Simulation summary

Task: estimate the r²SCAN result for CoIrLaP2 (I-4m2, tetragonal).
Answer: ΔE_hull 70 meV/atom, cohesive energy Ec 5.52 eV atom⁻¹, DOS at the Fermi level 0.55 per eV per atom, bare linear specific-heat coefficient γb 6.45 mJ/(mol K²), crystallographic density Dx 8.78 g cm⁻³ and heat of formation with spin-orbit effects included -1.007 eV atom⁻¹

Task: estimate the PBEsol result for chalcopyrite As2BeSn (I-42d, tetragonal).
Answer: softest optical mode frequency at q = 0 (negative if unstable) 74.77 cm⁻¹, αV/3 (300 K) 5.337 ppm/K, average Grüneisen parameter at 300 K 0.651, heat capacity at 300 K under constant pressure 87.32 J/(mol K) and third-law entropy at 298.15 K 118.60 J/(mol K)

Q: What does r²SCAN give for Fe4Ga3Ti (Pmmm, orthorhombic)?
A: The ΔE_hull is 128 meV/atom, the cohesive energy Ec is 4.10 eV atom⁻¹, the DOS at the Fermi level is 0.46 per eV per atom, the bare linear specific-heat coefficient γb is 8.72 mJ/(mol K²) and the crystallographic density Dx is 7.48 g cm⁻³.

Task: estimate the r²SCAN result for Sc7Y (Immm, orthorhombic).
Answer: ΔE_hull 51 meV/atom, cohesive energy Ec 3.99 eV atom⁻¹, DOS at the Fermi level 0.90 per eV per atom, bare linear specific-heat coefficient γb 17.04 mJ/(mol K²) and crystallographic density Dx 3.21 g cm⁻³

Task: estimate the r²SCAN result for HfTi5N5 (C2/m).
Answer: ΔE_hull 36 meV/atom, cohesive energy Ec 6.69 eV atom⁻¹, DOS at the Fermi level 0.50 per eV per atom, bare linear specific-heat coefficient γb 13.0 mJ/(mol K²), crystallographic density Dx 6.84 g cm⁻³ and heat of formation with spin-orbit effects included -1.806 eV atom⁻¹

Task: estimate the r²SCAN result for Al7Ba2Mg (P-4m2, tetragonal).
Answer: ΔE_hull 0.0 meV/atom, cohesive energy Ec 3.35 eV atom⁻¹, DOS at the Fermi level 0.23 per eV per atom, bare linear specific-heat coefficient γb 5.5 mJ/(mol K²) and crystallographic density Dx 3.33 g cm⁻³

Q: What does r²SCAN give for PdAu2 (R-3m)?
A: The ΔE_hull is 48 meV/atom, the cohesive energy Ec is 3.70 eV atom⁻¹, the DOS at the Fermi level is 0.42 per eV per atom, the bare linear specific-heat coefficient γb is 2.94 mJ/(mol K²), the crystallographic density Dx is 16.63 g cm⁻³ and the heat of formation with spin-orbit effects included is -0.062 eV atom⁻¹.

Q: What does r²SCAN give for Ba8Pt3Si43 (R32, rhombohedral)?
A: The ΔE_hull is 0.0 meV/atom, the cohesive energy Ec is 4.65 eV atom⁻¹, the DOS at the Fermi level is 0.23 per eV per atom, the bare linear specific-heat coefficient γb is 28.6 mJ/(mol K²), the crystallographic density Dx is 4.29 g cm⁻³ and the heat of formation with spin-orbit effects included is -0.314 eV atom⁻¹.

Q: What does r²SCAN give for B2Fe5P (I4/mcm, tetragonal)?
A: The constant-volume heat capacity (Cv, 50 K) is 16.0 J/(mol K), the constant-volume heat capacity (Cv, 100 K) is 67.2 J/(mol K), the constant-volume heat capacity (Cv, 200 K) is 132.8 J/(mol K), the constant-volume heat capacity (Cv, 298 K) is 161.6 J/(mol K), the constant-volume heat capacity (Cv, 600 K) is 188.0 J/(mol K) and the constant-volume heat capacity (Cv, 1000 K) is 195.2 J/(mol K).

Task: estimate the r²SCAN result for Ag6F12Pt (R-3, rhombohedral).
Answer: S_vib at 50 K 104 J/(mol K), S_vib at 100 K 256 J/(mol K), S_vib at 200 K 492 J/(mol K), S_vib at 298 K 657 J/(mol K), S_vib at 600 K 969 J/(mol K) and S_vib at 1000 K 1208 J/(mol K)

Q: What does r²SCAN give for Ga4MnY (Cmcm, orthorhombic)?
A: The ΔE_hull is 76 meV/atom, the cohesive energy Ec is 3.53 eV atom⁻¹, the DOS at the Fermi level is 0.42 per eV per atom, the bare linear specific-heat coefficient γb is 6.00 mJ/(mol K²) and the crystallographic density Dx is 6.54 g cm⁻³.

Q: What does PBEsol+DMFT give for NbInGa (Cmcm)?
A: The linear specific heat coefficient γ is 2.763 mJ/(mol K²).

Q: What does r2SCAN+rVV10 give for NO3Br (P212121)?
A: The S_vib at 50 K is 19.5 J/(mol K), the S_vib at 100 K is 46.5 J/(mol K), the S_vib at 200 K is 87.5 J/(mol K), the S_vib at 298 K is 118.0 J/(mol K), the S_vib at 600 K is 184.0 J/(mol K) and the S_vib at 1000 K is 241.0 J/(mol K).

Q: What does r²SCAN give for MgSc2 (I4/mmm, tetragonal)?
A: The ΔE_hull is 0.0 meV/atom, the cohesive energy Ec is 3.29 eV atom⁻¹, the DOS at the Fermi level is 0.54 per eV per atom, the bare linear specific-heat coefficient γb is 3.78 mJ/(mol K²) and the crystallographic density Dx is 2.62 g cm⁻³.

Q: What does PBEsol+DMFT give for GeInTi2 (P4/mmm, tetragonal)?
A: The linear specific heat coefficient γ is 5.600 mJ/(mol K²).

Q: What does r2SCAN+rVV10 give for Sb4Te3 (R-3m, rhombohedral)?
A: The ΔE_hull is 2 meV/atom, the cohesive energy Ec is 2.76 eV atom⁻¹, the DOS at the Fermi level is 0.04 per eV per atom, the bare linear specific-heat coefficient γb is 0.63 mJ/(mol K²), the crystallographic density Dx is 6.41 g cm⁻³ and the heat of formation with spin-orbit effects included is -0.085 eV atom⁻¹.